PET-OMAD-S (machine-learned potential) gives Y6Zn4AlGa in C2/m, monoclinic a cell volume of 528.2 Å³ and a number of formula units Z of 2.

HSE06 gives LiBaSrO6At in F-43m, cubic a cell volume (Z = 4) of 550.5 Å³ and a volume per atom of 13.76 Å³.

PBEsol predicts that Ti2MnRu in Fm-3m, cubic has a cell volume of 215.3 Å³ and a number of formula units Z of 4.

r2SCAN predicts that TiTa4W3 in P4/mmm, tetragonal has a cell volume of 135.3 Å³ and a number of atoms in the cell of 8.

r2SCAN gives LaYPtCu in Amm2, orthorhombic a cell volume (Z = 2) of 188.2 Å³.

r2SCAN predicts that AgAu4In in Cmmm, orthorhombic has a cell volume of 218.8 Å³ and a number of atoms in the cell of 12.

r2SCAN predicts that Ga2SiN3 in Imm2, orthorhombic has a cell volume of 278.2 Å³, a number of formula units Z of 4 and a volume per atom of 11.59 Å³.

HSE06 predicts that Nd2GeP in Cmcm has a cell volume (Z = 4) of 408.0 Å³.

PBEsol predicts that vanadium dioxide (VO2) in Pa-3, cubic has a cell volume of 106.7 Å³ and a number of formula units Z of 4.

MACE-MPA-0+D3(BJ) (machine-learned potential) gives Lu2InGaSe6 in P-6m2, hexagonal a cell volume of 262.8 Å³, a number of formula units Z of 1 and a volume per atom of 26.28 Å³.

r2SCAN gives InAlO3 in R-3 a cell volume (hexagonal axes, Z = 6) of 315.3 Å³.

SCAN predicts that cubic cesium cadmium chloride in Pm-3m, cubic has a cell volume of 143.9 Å³ and a number of formula units Z of 1.

LDA predicts that La3YS4 in Cmmm has a cell volume (Z = 2) of 367.6 Å³ and a volume per atom of 22.98 Å³.

r2SCAN predicts that BeThN2 in Cmcm, orthorhombic has a cell volume of 188.6 Å³ and a number of formula units Z of 4.

r2SCAN predicts that PbSi7 in R3m has a cell volume (hexagonal axes, Z = 3) of 532.0 Å³.

LDA predicts that TaSi in P-6m2 has a cell volume (2 atoms) of 30.71 Å³.